With r2SCAN meta-GGA, we obtain for BiBa2 (I4/mmm) a ρ(300 K) of 120.0 uOhm cm.